Calculated properties

Compound	Space group	System	Functional	Formation energy (charge +1, Fermi level at VBM) [eV]	Formation energy (charge -1, Fermi level at VBM) [eV]
MgZnS$_{2}$ (magnesium zinc sulfide)	P$\bar{4}$m2	H interstitial defect, in the growth regime where the defect forms most readily	r²SCAN with HSE06 band edges	-0.11	4.57